Computed values

With PET-MAD-S 1.6+D3(BJ) (machine-learned potential), we obtain for monoclinic Fr$_{2}$Rb$_{2}$Ag$_{4}$TeSe$_{3}$ [Cm, monoclinic] a formation energy of -0.8 eV per atom.